DFT results

## LaIrO3 [Pnma, #62]
r2SCAN results
vib. entropy (50 K): 9.5 J/(mol K)
vib. entropy (100 K): 32.5 J/(mol K)
vib. entropy (200 K): 77.5 J/(mol K)
vib. entropy (298 K): 114.5 J/(mol K)
vib. entropy (600 K): 192.0 J/(mol K)
vib. entropy (1000 K): 253.0 J/(mol K)

## Ca3SbN [Pm-3m]
r2SCAN results
vib. entropy (50 K): 13.5 J/(mol K)
vib. entropy (100 K): 47.5 J/(mol K)
vib. entropy (200 K): 108.0 J/(mol K)
vib. entropy (298 K): 151.0 J/(mol K)
vib. entropy (600 K): 233.5 J/(mol K)
vib. entropy (1000 K): 296.5 J/(mol K)

## Y2RhSi2 [C2/m, #12]
r2SCAN results
vib. entropy (50 K): 10.0 J/(mol K)
vib. entropy (100 K): 42.5 J/(mol K)
vib. entropy (200 K): 103.5 J/(mol K)
vib. entropy (298 K): 147.5 J/(mol K)
vib. entropy (600 K): 230.5 J/(mol K)
vib. entropy (1000 K): 293.5 J/(mol K)

## Cu2GaAlSe4 [I-4, #82]
r2SCAN results
vib. entropy (50 K): 35.2 J/(mol K)
vib. entropy (100 K): 100.0 J/(mol K)
vib. entropy (200 K): 204.8 J/(mol K)
vib. entropy (298 K): 276.8 J/(mol K)
vib. entropy (600 K): 411.2 J/(mol K)
vib. entropy (1000 K): 512.0 J/(mol K)

## Sr2(NO3)(OH)3 [P-62m, #189]
r2SCAN results
vib. entropy (50 K): 23 J/(mol K)
vib. entropy (100 K): 74 J/(mol K)
vib. entropy (200 K): 166 J/(mol K)
vib. entropy (298 K): 238 J/(mol K)
vib. entropy (600 K): 394 J/(mol K)
vib. entropy (1000 K): 523 J/(mol K)

## Ba2Sb2O7 [Imma, #74]
r2SCAN results
vib. entropy (50 K): 22 J/(mol K)
vib. entropy (100 K): 69 J/(mol K)
vib. entropy (200 K): 165 J/(mol K)
vib. entropy (298 K): 244 J/(mol K)
vib. entropy (600 K): 412 J/(mol K)
vib. entropy (1000 K): 548 J/(mol K)

## HfRh3 [Pm-3m]
r2SCAN results
vib. entropy (50 K): 10.8 J/(mol K)
vib. entropy (100 K): 44.4 J/(mol K)
vib. entropy (200 K): 100.0 J/(mol K)
vib. entropy (298 K): 137.2 J/(mol K)
vib. entropy (600 K): 205.2 J/(mol K)
vib. entropy (1000 K): 255.6 J/(mol K)

## Mg2Si2As3P [C2, #5]
r2SCAN results
vib. entropy (50 K): 19.2 J/(mol K)
vib. entropy (100 K): 63.2 J/(mol K)
vib. entropy (200 K): 148.0 J/(mol K)
vib. entropy (298 K): 212.8 J/(mol K)
vib. entropy (600 K): 342.4 J/(mol K)
vib. entropy (1000 K): 442.4 J/(mol K)